Calculated properties

crystal  space group  system  method  remark  result  expt.
Zn3La3Ge2SbO14  P321  -  r2SCAN  -  average electronic dielectric constant 3.73  -
Ta-V-Ru compound Ta4VRu3  P4/mmm  -  r2SCAN  -  ⟨V_Bader⟩(Ta) 14.4 Å^3; ⟨V_Bader⟩(V) 11.5 Å^3; ⟨V_Bader⟩(Ru) 18.5 Å^3  -
BiBaSbO6  P-31c  N_O, μi fixed by the host's decomposition phases  r2SCAN with HSE06 band edges  -  formation energy ΔEf with the Fermi level at the center of the bandgap 6.15 eV  -
palladium titanium telluride PdTi4Te8  P3m1  -  r2SCAN  -  magnetic moment 0.00 μ_B/atom  -
Nb-Ti-Mo compound Nb2Ti3Mo4  P-3m1  -  r2SCAN  -  density 8.049 g cm⁻³; mean distance to the closest neighbouring atom 2.633 Å; a-axis length 4.548 Å; c 8.215 Å; average distance from the Ti site to its first coordination shell 2.919 Å  -
rubidium iron chloride RbFe2Cl8  C2/m  -  r2SCAN+U+rVV10  -  nearest-neighbour Fe–Cl distance 2.18 Å; nearest-neighbour Rb–Cl distance 3.32 Å  -
barium titanium oxide BaTi4O9  Pmmn  -  r2SCAN  -  thermal expansion coefficient along the a axis at 300 K 12.6 ppm/°C; axial thermal expansivity (1/b)(db/dT) at 300 K 6.8 ppm/°C; axial thermal expansivity αc at 300 K 5.0 ppm/°C  linear thermal expansion coefficient 9.5 10⁻⁶/K (commercial dielectric resonator ceramic)
FeSnP2O8  P2_1/m  -  r2SCAN+U  -  rms atomic displacement of iron per Cartesian direction at 0 K 0.045 Å; rms atomic displacement of tin per Cartesian direction at 0 K 0.032 Å; rms atomic displacement of phosphorus per Cartesian direction at 0 K 0.040 Å; rms atomic displacement of oxygen per Cartesian direction at 0 K 0.057 Å  -
Al2CS  I-42d  -  r2SCAN  -  cell volume per atom 15.2 Å³/atom  -
BiMn2O5  Pbam  -  LDA  -  elastic constant C33 308 GPa; elastic constant C44 90.8 GPa; elastic constant C66 76.9 GPa  -
yttrium silver selenide YAgSe2  C2  -  r2SCAN  -  ⟨dNN⟩ (Se site, 5-fold coordination) 2.812 Å  -
Mn-Co-Ga compound MnCo2Ga4  P4/mmm  neutral V_Mn, supercell size: 28 atoms  PBEsol  doubtful: it relaxed to a cell whose proportions differ from the given one's by over 8%  density of states N(E) averaged over approximately EF ± 0.4 eV 0.590 states/eV per atom; spin polarization P close to the Fermi level -3.34 %; total spin moment per cell 2.841 μ_B; largest single-site spin moment (m_max) 2.251 μ_B  -